Crystal & Space group & Case & Theory & Remark & Result \\
\hline
ordered Ba1.5Sr0.5Sb & Immm & - & r2SCAN+rVV10 & - & calculated band gap 0.00 eV \\
RbH2PO3 (rubidium dihydrogen phosphite) & P21/c & C_O defect, site 4e at 0.33 0.13 0.76, in equilibrium with the phases into which the crystal would decompose & r2SCAN with HSE06 band edges & - & formation energy at the VBM for charge state +2 -0.35 eV; formation energy at the VBM for charge state +1 2.63 eV; formation energy at the VBM for charge state 0 5.65 eV; formation energy at the VBM for charge state -1 9.07 eV; formation energy at the VBM for charge state -2 15.08 eV \\
I41/amd YSi2(001) on Fm-3m LiI(100) & - & - & r2SCAN+rVV10 & - & closest atomic contact across the interface 3.41 angstrom; interface dipole potential 0.47 eV \\
Am2(CO3)2(C2O4)·2H2O & Amm2 & - & r2SCAN meta-GGA & - & cell volume per atom 13.8 Å³/atom \\
BaNiGa6 & P4/mmm & - & r2SCAN meta-GGA & - & interband ε2 at 3 eV 23; interband ε2 at 5 eV 7.0 \\
Sc3ZnN2 & P63/mmc & - & r2SCAN meta-GGA & - & bare intraband plasma frequency ħω_p 3.12 eV; smallest principal Drude plasma energy ħω_p 1.57 eV; first (lowest) plasmon energy 2.13 eV; width Δ(ħω) of the transparency band above the plasmon 0.00 eV; negative of the ratio of the real to the imaginary part of the permittivity at 633 nm 0.27; solar absorptance of an opaque sample 50 % \\
Na2PtSe2 & Cmc21 & As on Se's site, site 4a at 0 0.22 0.5 & r2SCAN with HSE06 band edges & further charges may be stable & photoluminescence linewidth at 300 K for recombination of a valence-band hole with the defect in charge state -1 0.29 eV \\
L12 Pt3Cr & Pm-3m & - & RPBE & - & enthalpy of formation -0.27 eV atom⁻¹ \\
Sc3Ge2S & Immm & reaction: uptake_S & the RPA on a reaction (on r2SCAN's orbitals, with some energies from r2SCAN) & from its rivals & energy released on reaction with solid S (RPA) 2.70 eV per S atom \\
Ga2ZnGeN4 & Pmn21 & (120) facet & r2SCAN+rVV10 & - & surface formation energy 2.08 J m⁻² \\
CuCaGe2O6 & P21/c & - & r2SCAN meta-GGA & - & conduction-band density-of-states effective mass 17 m_0; effective conduction band density of states (300 K) 1.7e+21 cm^-3; E(next same-spin CB) − E(lowest CB) 0.00 eV; hole effective mass 19 m_0; density-of-states mass md* for holes 10 m_0; effective density of states in the valence band at 300 K 8.4e+20 cm^-3 \\
NiPt & Pmmn & +1% uniaxial strain along [001] & EAM (force field) & - & E_strained − E_unstrained 0.408 meV atom⁻¹; uniaxial stress (tension positive) 1.012 GPa \\
Hg2GeTe4 & I-4 & - & r2SCAN+rVV10 & - & elastic modulus c16 2.1 GPa \\
MgBi2O4 & C2/m & - & r2SCAN meta-GGA & - & cell volume per atom 15.0 Å³/atom \\
Al2BaTe2Se2 & Cccm & electrons & HSE06 + spin-orbit coupling & - & thermopower at 600 K for a doping level of 1e+18 cm⁻³ -481 μV K⁻¹; thermopower at 600 K for a doping level of 1e+19 cm⁻³ -287 μV K⁻¹; thermopower at 600 K for a doping level of 1e+20 cm⁻³ -129 μV K⁻¹; thermopower at 600 K for a doping level of 1e+21 cm⁻³ -68 μV K⁻¹ \\
NbSeSH & R3m & - & PBEsol+DMFT & - & maximum PM-phase persistent d-shell moment 0.020 Bohr magnetons; max. instantaneous d moment 1.652 Bohr magnetons \\
CdBr2 (cadmium bromide) & - & sheet, two layers, parallel, Br over a deeper Br & rev-vdW-DF2 & - & bilayer binding energy 0.191 J m⁻² \\
Al3Cu2Ag3 & R3m & (11-20) facet, 4.2 Å film & r2SCAN meta-GGA & doubtful & mean density of states in a window of roughly ±0.2 eV centred on EF 0.377 states/eV per atom \\
PtRb4P2 & R-3m & - & r2SCAN+rVV10 & - & electron band mass 1.70 m_0 \\
ordered Cs0.5K1.5NaBi & P3m1 & - & r2SCAN+rVV10 & - & mean Bader effective charge QB of Cs 0.59 e; mean Bader effective charge QB of K 0.71 e; mean Bader effective charge QB of Na 0.74 e; mean Bader effective charge QB of Bi -2.10 e \\
Lu2Y & P6/mmm & start: r²SCAN & G0W0@r2SCAN & - & excited-electron lifetime at 2 eV from one-shot GW 3.3 fs; G₀W₀ IMFP for 2 eV electrons 0.9 nm; G0W0 hole lifetime at 2 eV 1.6 fs; G0W0 hole inelastic mean free path at 2 eV 0.7 nm; G₀W₀ IMFP for 5 eV electrons 0.4 nm \\
cubic Au(100) on an orthorhombic KO(010) substrate & - & - & r2SCAN+rVV10 & - & closest atomic contact across the interface 3.05 angstrom; interface dipole potential 2.63 eV \\
Ti2Ca2BaH14 & I4/mmm & at 600 K & r2SCAN meta-GGA & - & size of cubic forces relative to harmonic forces in per cent for classical thermal motion 23; 100 × τ_4ph⁻¹/τ_total⁻¹ for heat-carrying modes 13; off-diagonal contribution to lattice thermal conductivity in percent 12 \\
SrLa4N5 & Immm & - & r2SCAN meta-GGA & - & Sr 4d contribution to N(EF) in states per eV per Sr atom 0.18; La 5d contribution to N(EF) in states per eV per La atom 0.13; La 4f contribution to N(EF) in states per eV per La atom 0.085; N 2p contribution to N(EF) in states per eV per N atom 0.93 \\
PbSiO4 & P2221 & - & HSE06+BSE & - & binding energy Eb of the lowest-energy direct exciton 1.363 eV; photon energy of the first optically allowed exciton resonance 1.672 eV \\
Ba2GeS4 & Pnma & V_S defect, site 4c at 0.19 0.25 0.41, in the growth that favours it most & r2SCAN+rVV10 with HSE06 band edges & further charges may be stable; The perfect crystal gains by a distortion that a defect or a carrier set off in another calculation, so it is probably unstable at 0 K, and these numbers are for the undistorted form; From another starting structure this defect rearranged the whole cell, so a lower form exists, its energies are upper limits, and its levels may be wrong & formation energy with the Fermi level at midgap 0.96 eV \\
C11H11N5O4 & P-1 & - & r2SCAN+rVV10 & - & enthalpy of formation -0.25 eV atom⁻¹ \\
RhLa3 & Pnma & - & r2SCAN meta-GGA & - & elastic shear modulus 14.1 GPa; elastic modulus (E) 37.3 GPa; Poisson's ratio σ 0.32; ρ 6.81 g/cm^3; bulk modulus of elasticity 34.4 GPa; universal anisotropy factor AU 0.38 \\
Pt2RhLa2Ca2 & C2/m & - & r2SCAN meta-GGA & - & zz component of the Rh electric-field-gradient tensor in its principal axis system -11.9 ×10²¹ V/m²; asymmetry parameter of the electric field gradient at Rh 0.18 \\
Co5Mn2SiB2 & P4/mbm & - & r2SCAN meta-GGA & - & zz component of the B electric-field-gradient tensor in its principal axis system -0.24 ×10²¹ V/m²; asymmetry parameter of the electric field gradient at B 0.36; abs(CQ) for B 0.234 MHz; position of the highest-frequency peak in the boron NQR spectrum 0.120 MHz \\
ordered Ba0.5Sr0.5Mg & P4/mmm & - & r2SCAN meta-GGA & - & zz component of the Ba electric-field-gradient tensor in its principal axis system 2.44 ×10²¹ V/m²; asymmetry parameter of the electric field gradient at Ba 0.00; abs(CQ) for Ba 13.9 MHz; position of the highest-frequency peak in the barium NQR spectrum 6.97 MHz; zz component of the Sr electric-field-gradient tensor in its principal axis system -0.43 ×10²¹ V/m²; asymmetry parameter of the electric field gradient at Sr 0.00 \\
Bi2Ge3O9 & P63/m & - & optB86b-vdW & - & single-crystal elastic constant C33 80.6 GPa; single-crystal elastic constant C44 26.3 GPa; single-crystal elastic constant C66 42.7 GPa \\